Q: What does HSE06 give for YHf2N3 [P-3m1]?
A: The conventional cell volume (Z = 1) is 74.14 Å³.

Task: estimate the PBEsol result for tetragonal Ta3NbC2N2 [I4/mmm, no. 139].
Answer: conventional cell volume 171.5 Å³, number of formula units Z 2 and volume per atom 10.72 Å³

Task: estimate the r2SCAN result for orthorhombic Rb2Sr(O2)2 [Fddd, no. 70].
Answer: conventional cell volume 1199 Å³ and number of atoms in the cell 56

Task: estimate the TM result for rhombohedral CrB3 [R-3m, no. 166].
Answer: conventional cell volume (hexagonal axes) 187.0 Å³, number of atoms in the cell 24 and volume per atom 7.793 Å³

Task: estimate the PBEsol result for hexagonal Ru2C3 [P63/mmc, no. 194].
Answer: conventional cell volume 90.94 Å³ and number of atoms in the cell 10

Q: What does r²SCAN+D3(BJ) give for Bi3ScSe3Te3 [R3m]?
A: The conventional cell volume (hexagonal axes) is 922.3 Å³ and the number of atoms in the cell is 30.

Q: What does HSE12s give for tetragonal V2Ir [I4/mmm, no. 139]?
A: The conventional cell volume (Z = 2) is 78.67 Å³.

Q: What does r²SCAN+rVV10 give for orthorhombic CaCl2 [Pca21, no. 29]?
A: The conventional cell volume (12 atoms) is 296.6 Å³ and the volume per atom is 24.72 Å³.

Task: estimate the r²SCAN+rVV10 result for cubic Cs2RbAsF6 [Fm-3m, no. 225].
Answer: conventional cell volume (Z = 4) 818.3 Å³

Q: What does PBEsol give for rhombohedral PbTiO3 [R3m, no. 160]?
A: The conventional cell volume (hexagonal axes, 15 atoms) is 184.7 Å³.

Task: estimate the SevenNet-l3i5 (machine-learned potential) result for orthorhombic Nb2CoPtGe2 [Pmc21, no. 26].
Answer: conventional cell volume 183.4 Å³ and number of formula units Z 2

Q: What does HSEsol give for tetragonal Cu2YGaSe4 [I-42m, no. 121]?
A: The conventional cell volume is 376.0 Å³, the number of formula units Z is 2 and the volume per atom is 23.50 Å³.